Simulation summary

crystal, space group, method, result
Bi3AsO7, P-1, r2SCAN meta-GGA, unit cell volume 312.8 Å³; number of atoms in the cell 22; volume per atom 14.22 Å³
GaScInN3, P2/m, MACE-MPA-0 (machine-learned potential), conventional cell volume 138.2 Å³; number of atoms in the cell 12
Ti₈C, Fm3̄m, r2SCAN meta-GGA, cell volume V 578.2 Å³; number of formula units Z 4; volume per atom 16.06 Å³
InBr₃, C2/m, HSE06 hybrid DFT, volume of the conventional unit cell 586.6 Å³; number of atoms in the cell 16
RhCoHfSc, F4̄3m, r2SCAN meta-GGA, volume of the unit cell (Z = 4) 263.0 Å³; volume per atom 16.44 Å³
NiTa₇, I4/mmm, MACE-MPA-0 (machine-learned potential), volume of the unit cell (16 atoms) 275.9 Å³
Pt₂TeSCl₄, P1, rev-vdW-DF2, unit cell volume 187.9 Å³; number of atoms in the cell 8; volume per atom 23.49 Å³
Bi₂Li₄Ba, R3̄m, r2SCAN+rVV10, unit cell volume (hexagonal axes) 546.2 Å³; number of atoms in the cell 21
Ga₂InAs₃, C222₁, PET-OMat-S (machine-learned potential), volume of the conventional unit cell (Z = 4) 616.0 Å³
HfPbCs₂Se₄, P2/m, DFT-LDA, unit cell volume (Z = 1) 242.4 Å³
WTeMoO₉, Amm2, DFT (PBE), conventional cell volume 334.2 Å³; number of formula units Z 2
PtGe, F-43m, rSCAN, unit cell volume (8 atoms) 172.4 Å³
B₂O₂NH, Cc, HSE06 hybrid DFT, unit-cell volume 147.6 Å³; number of formula units Z 4
Ba₇Sr₈PbO₃₂, P1, r2SCAN meta-GGA, unit-cell volume 754.1 Å³; number of atoms in the cell 48; volume per atom 15.71 Å³
Zn₃V, Pm3̄m, WC, unit-cell volume 53.54 Å³; number of formula units Z 1
MgZn2-type Al₂Hf, -, SCAN, unit cell volume 202.9 Å³; number of atoms in the cell 12
Rb4HClBr2, P2/m, DFT (PBEsol), conventional cell volume (8 atoms) 286.0 Å³
Ga₂Au₄Na, P2₁/c, r2SCAN+rVV10, volume of the unit cell (Z = 4) 503.7 Å³
Zr₃Y₄O₁₂, P1̄, HSE06 hybrid DFT, unit-cell volume (Z = 1) 250.0 Å³; volume per atom 13.16 Å³
Sr₃Ba₃S₂Te₂Se₂, P2/m, SevenNet-0 (machine-learned potential), cell volume 426.4 Å³; number of formula units Z 1
Cr₂V, I4/mmm, r2SCAN meta-GGA, cell volume (Z = 2) 76.56 Å³; volume per atom 12.76 Å³
M'-type TaYO₄, -, MACE-MPA-0 (machine-learned potential), conventional cell volume 152.8 Å³; number of formula units Z 2
In₃Au₂Mg₃Ge, Cm, MACE-MPA-0 (machine-learned potential), conventional cell volume (18 atoms) 401.2 Å³; volume per atom 22.29 Å³
FeBe₄Si, F4̄3m, DFT (PBEsol), conventional cell volume 198.7 Å³; number of atoms in the cell 24